When TaNbRu3 (Cmcm) is calculated with DFT (r2SCAN), the heat of formation is -0.24 eV atom⁻¹.